Calculated properties

NdZn3Sn (No. 107) was studied in r²SCAN (remark: 4f moments left out), where its total magnetic moment per formula unit equals 0.00 μB. perovskite-type LuRh3B was studied in r²SCAN, where its total magnetic moment per formula unit equals 0.44 μB.